First-principles data

With SevenNet-0 (machine-learned potential), we obtain for Zn₅In₂O₈ (No. 119) a VRH shear modulus G of 29.88 GPa, an E_Hill of 81.00 GPa, an elastic stiffness constant C11 of 143.2 GPa, an elastic stiffness constant C12 of 44.21 GPa, an elastic stiffness constant C13 of 85.79 GPa and an elastic stiffness constant C33 of 128.8 GPa. Calculations on RbBa₂TaO₅ (No. 71) with DFT (PBEsol) yield a VRH shear modulus G of 35.55 GPa, an E_Hill of 94.23 GPa, a ν (Hill average) of 0.325, a polycrystalline P-wave velocity of 4.570 km s⁻¹ and a speed of sound (shear waves, polycrystal) of 2.326 km s⁻¹.